Simulation summary

With PET-MAD-S 1.6 (machine-learned potential), we obtain for AuSn (Cmmm) (remark: doubtful) a unit cell volume (Z = 2) of 86.35 Å³ and a volume per atom of 21.59 Å³.
Calculations on cubic Al$_2$Fe$_3$O$_{12}$Si$_3$ (#230) with revPBE yield a unit cell volume of 1611 Å³, a number of formula units Z of 8 and a volume per atom of 10.07 Å³.
With PBE+U, we obtain for tetragonal Cu$_4$Eu$_2$GeSi$_3$ (#99) a volume of the conventional unit cell of 174.7 Å³ and a number of formula units Z of 1.
With r2SCAN, we obtain for trigonal CrI$_6$NaRb$_2$ (#164) a unit-cell volume of 430.1 Å³ and a number of formula units Z of 1.
Calculations on tetragonal MoPt$_3$ (#139) with EAM (force field) yield a unit cell volume of 122.8 Å³ and a number of formula units Z of 2.
Calculations on NaYPu2S4 (P2/m, no. 10) with r2SCAN yield a volume of the conventional unit cell of 178.8 Å³ and a number of formula units Z of 1.
With r2SCAN, we obtain for zincblende boron antimonide a volume of the conventional unit cell of 145.3 Å³ and a number of atoms in the cell of 8.
With PET-OMat-S (machine-learned potential), we obtain for orthorhombic GeNi$_2$PrSi (#63) (remark: not the ground state) a conventional cell volume (20 atoms) of 330.9 Å³.
With r2SCAN, we obtain for monoclinic CsSbSe$_2$ (#14) a volume of the conventional unit cell of 590.2 Å³ and a number of formula units Z of 4.
With HSE06, we obtain for orthorhombic TaW$_5$ (#65) a volume of the conventional unit cell of 193.3 Å³, a number of atoms in the cell of 12 and a volume per atom of 16.11 Å³.
With PBE+D3(BJ), we obtain for tetragonal Br$_2$H$_2$K$_2$Sr (#123) a cell volume of 218.8 Å³ and a number of atoms in the cell of 7.
Calculations on rhombohedral LiN$_7$Ti$_6$ (#148) with r2SCAN yield a cell volume (hexagonal axes) of 391.4 Å³ and a number of atoms in the cell of 42.
With PBE, we obtain for cubic O$_3$PbSc (#221) a unit cell volume (5 atoms) of 71.42 Å³ and a volume per atom of 14.28 Å³.
With PBE, we obtain for tetragonal Al$_2$NP (#115) a unit cell volume of 119.9 Å³ and a number of formula units Z of 2.
Calculations on monoclinic chromium diarsenide (#12) with OFR2 yield a cell volume of 179.4 Å³, a number of atoms in the cell of 12 and a volume per atom of 14.95 Å³.
Calculations on trigonal SeSnTe$_2$Zn$_2$ (#156) with rev-vdW-DF2 yield a cell volume V of 147.7 Å³ and a number of atoms in the cell of 6.
With LDA, we obtain for tetragonal Be$_3$Ru$_5$ (#140) a unit cell volume (Z = 4) of 352.3 Å³.
With r2SCAN, we obtain for orthorhombic AlHg$_2$LiMg$_2$ (#51) a unit cell volume of 229.0 Å³, a number of formula units Z of 2 and a volume per atom of 19.08 Å³.
Calculations on orthorhombic iron diantimonide (#58) with PET-OMat-S (machine-learned potential) yield a unit cell volume of 122.6 Å³ and a number of atoms in the cell of 6.
Calculations on tetragonal Ag$_3$Li (#139) with SevenNet-l3i5 (machine-learned potential) yield a unit cell volume (Z = 2) of 138.0 Å³.
Calculations on K2SrTa2O7 (I4/mmm) with r2SCAN yield a cell volume V of 344.9 Å³ and a number of atoms in the cell of 24.
Calculations on tetragonal CO$_2$V$_2$ (#119) with PBE+D3(BJ) yield a volume of the unit cell (Z = 2) of 119.1 Å³.
With MACE-MPA-0 (machine-learned potential), we obtain for hexagonal Cd$_3$CuRhY$_3$Zn (#190) a cell volume V (Z = 2) of 388.3 Å³.
With r2SCAN+rVV10, we obtain for trigonal CuHfO$_5$Sn (#156) a unit cell volume (8 atoms) of 99.76 Å³ and a volume per atom of 12.47 Å³.
With PET-OMat-S+D3(BJ) (machine-learned potential), we obtain for cubic Ca$_6$O$_8$Sn (#225) a conventional cell volume (Z = 4) of 865.3 Å³.
Calculations on cubic cesium lead chloride (#221) with PET-OMAD-S (machine-learned potential) yield a conventional cell volume of 177.2 Å³ and a number of formula units Z of 1.
With mBEEF, we obtain for cubic AlCu$_6$Mg (#225) a conventional cell volume (Z = 4) of 394.7 Å³.
With MACE-MPA-0 (machine-learned potential), we obtain for orthorhombic Al$_2$O$_6$SrTi (#44) a volume of the unit cell (20 atoms) of 208.3 Å³ and a volume per atom of 10.42 Å³.
Calculations on monoclinic CoF$_3$O$_2$Sn$_2$ (#7) with r2SCAN+U+rVV10 yield a unit cell volume (32 atoms) of 462.7 Å³ and a volume per atom of 14.46 Å³.
With r2SCAN, we obtain for Ba3Sn2O7 (I4/mmm) a unit cell volume (24 atoms) of 371.0 Å³.
With r2SCAN, we obtain for orthorhombic Ag$_3$Ca$_4$Zn (#25) a conventional cell volume of 213.2 Å³ and a number of formula units Z of 1.
Calculations on AsSbSTe2 (R3m) with SevenNet-0+D3(BJ) (machine-learned potential) yield a unit cell volume (hexagonal axes, Z = 3) of 401.6 Å³.